Simulation summary

According to HSE06 hybrid DFT, a complex of carbon substituting for oxygen and silicon substituting for aluminum (CO–SiAl) in α-Al2O3 (remark: C_O–Si_Al(+5) has rearranged away from the named sites; C_O–Si_Al(+5) may not be converged; the host may rearrange around C_O–Si_Al(+5)) has a metastable transition level (5+/4+) above Ev of 1.65 eV and a metastable transition level (5+/4+) below Ec of 6.46 eV.
According to r2SCAN meta-GGA, Cu5Al3 in Cmmm, No. 65 has an absorptive part ε2 of the interband dielectric function averaged from 800 to 2500 nm of 17.
According to DFT-LDA, ordered YTe0.5Se0.5 in P6_3/mmc, No. 194 has a density of states N(E) averaged over approximately EF ± 0.4 eV of 0.372 states/eV per atom.
According to r2SCAN meta-GGA, CsZnPdF6 in Imma, No. 74 has a VB1–VB2 splitting in the spin channel of the VBM of 0.00 eV.
According to r2SCAN meta-GGA, Fe9Al2Pt in P-3m1, No. 164 has a formation energy per atom of -0.14 eV per atom.
At the r2SCAN with spin–orbit coupling level, FeNi2Cu in Pmmm, No. 47 shows a local orbital moment on Ni for spin quantisation along the c axis of 0.039 μ_B and an orbital moment of Ni for a-axis magnetisation of 0.037 μ_B.
According to r2SCAN+U, ZnV2O4 in Cm, No. 8 has a mean Zn Bader volume of 9.6 Å^3, a mean V Bader volume of 8.3 Å^3 and a mean O Bader volume of 12.2 Å^3.
According to r2SCAN meta-GGA, a (01-12)-oriented BaLa2GeTe2 surface in P-3m1, No. 164 has a surface energy per unit area of 0.44 J/m².
At the r2SCAN meta-GGA level, Ga3B2P5 in Imm2, No. 44 shows a lowest zone-center optical phonon frequency (negative if imaginary) of 100.6 cm-1, a lattice thermal conductivity (κxx + κyy + κzz)/3 at 300 K of 45.39 W/m·K and a Tr(κL)/3 at 300 K with zero isotopic mass variance of 47.73 W/m·K.
According to r2SCAN+rVV10, Ba2TeF2 in I4/mmm, No. 139 (remark: without LO-TO splitting) has a highest-frequency Γ mode without LO–TO splitting of 251 cm-1.
At the HSE06 hybrid DFT level, a complex of hafnium substituting for indium and hafnium substituting for indium (HfIn–HfIn) in bixbyite In2O3 shows a complex binding energy for (Hf_In–Hf_In)[2+] from Hf_In[+] + Hf_In[+] (positive = bound) of -0.30 eV.
At the r2SCAN+rVV10 level, bismuthinite (Bi2S3) in Pnma, No. 62 shows an axial strain εa (%) at a volume strain of 1% of 0.59, a Δb/b (%) per 1% ΔV/V of 0.13 and a percentage change in lattice constant c for a volume change of 1% of 0.28.
At the r2SCAN meta-GGA level, arsenic substituting for phosphorus (AsP) in chalcopyrite MgGeP2 (1 in 16) shows an a-axis lattice constant of 5.780 Å, a lattice parameter c of 10.63 Å, an average of the 4 shortest interatomic distances from the doping site of 2.504 Å and a change in average atomic volume of 0.685 %.
According to HSE06 with spin–orbit coupling, AgSn2TeS3 in R-3m, No. 166 has an intrinsic carrier concentration ni at T = 300 K of 2.1e+15 cm⁻³, an intrinsic carrier concentration ni at T = 600 K of 1e+18 cm⁻³ and an intrinsic carrier concentration ni at T = 900 K of 1e+19 cm⁻³.
According to r2SCAN meta-GGA, EuZnSbF in P4/nmm, No. 129 has a 5d-projected electron count per Eu site in the occupied bands of 1.1, a centre of gravity of the occupied Eu 5d states with respect to the top of the valence band of -5.51 eV, a 4f-projected electron count per Eu site in the occupied bands of 7.0, a centre of gravity of the occupied Eu 4f states with respect to the top of the valence band of -0.10 eV, a 3d-projected electron count per Zn site in the occupied bands of 10 and a centre of gravity of the occupied Zn 3d states with respect to the top of the valence band of -8.13 eV.
According to r2SCAN meta-GGA, BaAg4Sn6 in P-6m2, No. 187 has an unscreened free-carrier plasma energy ħω_p of 4.56 eV, a lowest unscreened intraband plasma energy over electric-field directions of 4.45 eV, an energy of the lowest-lying plasmon of 11.45 eV, a −Re(ε)/Im(ε) at a wavelength of 633 nm of 0.86, a solar absorptance at zero transmittance of 24 % and a visible light transmittance of a 10 nm film of 21 %.
According to r2SCAN+rVV10, C10H4Cl4N2O2 in C2/c, No. 15 has a convex hull distance ΔE_hull of 247 meV atom⁻¹, a cohesion energy of 5.05 eV per atom and a density of 1.88 g/cm3.
According to DFT-LDA, SrSbO3 in C2/m, No. 12 has a cell volume per atom of 14.2 A^3/atom.
At the r2SCAN meta-GGA level, Ti3S4 in Cmmm, No. 65 shows a μ0M of 0.002 T and a spin polarization at EF of 0.0 %.
According to r2SCAN meta-GGA, a (0001)-oriented Nb3Pd2Se2S4 surface in R3m, No. 160 has a surface energy per unit area of 0.04 J/m².
At the r2SCAN+rVV10 level, Ni3S2(01-12) [R32]/RbIO3(11-20) [R3m] shows a shortest nearest-neighbor distance across the interface of 1.75 Å and an interface dipole (ID) of 0.81 eV.
According to r2SCAN meta-GGA, the (131) surface of Sc6O5 in C2/m has a work function φ of 2.32 eV.
According to r2SCAN with HSE06 band edges, a hydrogen interstitial (H_i) in CdBeSe2 in Pna2_1, No. 33 has a transition level (+/-) above Ev of 1.64 eV and a transition level (+/-) below Ec of 1.18 eV.
At the r2SCAN meta-GGA level, Cs2U3HfO12 in R-3m, No. 166 shows an EFG Vzz (Hf) of 1.03 ×10²¹ V/m², a Hf quadrupolar asymmetry parameter ηQ of 0.00, a magnitude of e²qQ/h at the Hf site of 84.1 MHz and a Hf NQR frequency ν_NQR (highest line) of 18.0 MHz.